{"compound": "CaMg2Se3", "space_group": "Immm", "system": "at 300 K", "method": "r2SCAN meta-GGA", "cubic-to-harmonic force ratio in percent at classical thermal displacements": 19, "100 × τ_4ph⁻¹/τ_total⁻¹ for heat-carrying modes": 20, "coherences' conductivity κ_C as a percentage of total lattice thermal conductivity": 11}
{"compound": "Ba₂(NO₃)(OH)₃", "space_group": "P6̄2m", "method": "r2SCAN meta-GGA", "frequency ω of the strongest infrared-active mode [cm⁻¹]": 1398, "integrated intensity of the strongest infrared absorption band [km/mol]": 2181, "combined IR intensity of all vibrational modes [km/mol]": 4497, "highest polar LO phonon frequency [cm⁻¹]": 3773}
{"compound": "AuSbS", "space_group": "Pmn21", "method": "PBEsol+SOC", "theoretical band gap [eV]": 0.00}
{"compound": "Ba₂EuRuO₆", "space_group": "C2/m", "method": "HSE06 hybrid DFT", "theoretical direct band gap [eV]": 2.31}